{"formula": "CsH₂PO₄", "sg": "Fdd2", "xc": "DFT (PBEsol)", "volume of the unit cell [Å³]": 922.7, "number of atoms in the cell": 64, "volume per atom [Å³]": 14.42}
{"formula": "K2SrI4", "sg": "Imma", "xc": "r2SCAN+rVV10", "volume of the unit cell [Å³]": 1392, "number of atoms in the cell": 28}
{"formula": "Pd4Ni2Si7Ge", "sg": "Cm", "xc": "DFT (r2SCAN)", "volume of the unit cell [Å³]": 420.1, "number of formula units Z": 2, "volume per atom [Å³]": 15.01}
{"formula": "ZrSe", "sg": "P4/nmm", "xc": "optB88-vdW", "volume of the unit cell (Z = 2) [Å³]": 84.26}